Calculated properties

formula & symmetry & method & result \\
\hline
Rb2CN2 & C2/m & r2SCAN+rVV10 & volume of the conventional unit cell 201.1 Å³; number of formula units Z 2 \\
cubic Ag4LaY & F-43m & PET-OMAD-S (machine-learned potential) & volume of the conventional unit cell 515.8 Å³; number of formula units Z 4; volume per atom 21.49 Å³ \\
Sr4CuO5 & I4/m & GGA-PBEsol & volume of the conventional unit cell (Z = 2) 305.7 Å³ \\
ZnO & P4/nmm & r2SCAN+rVV10 & volume of the conventional unit cell 52.23 Å³; number of formula units Z 2 \\
cubic platinous bromide (PtBr2) & Pa-3 & BEEF-vdW & volume of the conventional unit cell 286.1 Å³; number of formula units Z 4; volume per atom 23.84 Å³ \\
monoclinic K2Li2UTe4 & C2/m & r2SCAN+rVV10 & volume of the conventional unit cell 572.4 Å³; number of formula units Z 2 \\
monoclinic Ta2V2AlSn & C2/m & OFR2 & volume of the conventional unit cell (Z = 2) 193.6 Å³ \\
monoclinic CoMoC2O4N2H8 & P21/c & r²SCAN & volume of the conventional unit cell 697.0 Å³; number of atoms in the cell 72; volume per atom 9.680 Å³ \\
Ga3Al3P2Sb4 & P3m1 & MACE-MPA-0 (machine-learned potential) & volume of the conventional unit cell (12 atoms) 323.4 Å³ \\
orthorhombic Ba2ZnAsBi & Cmc21 & MACE-MPA-0 (machine-learned potential) & volume of the conventional unit cell (Z = 4) 714.5 Å³; volume per atom 35.72 Å³ \\
PdSeI2 & P-1 & r2SCAN+rVV10 & volume of the conventional unit cell 241.0 Å³; number of formula units Z 2; volume per atom 30.12 Å³ \\
LaScS3 & Cmcm & r²SCAN & volume of the conventional unit cell 446.0 Å³; number of formula units Z 4 \\
D022 vanadium trialuminide & - & rVV10 & volume of the conventional unit cell 117.7 Å³; number of formula units Z 2 \\
RbSc5Te8 & C2/m & GGA-PBEsol & volume of the conventional unit cell (28 atoms) 851.4 Å³ \\
orthorhombic Sm12Ni27Sb20 & Pmm2 & r2SCAN+rVV10 & volume of the conventional unit cell 1084 Å³; number of atoms in the cell 59 \\
trigonal SnGeSi4 & P3m1 & TM & volume of the conventional unit cell (Z = 1) 134.0 Å³ \\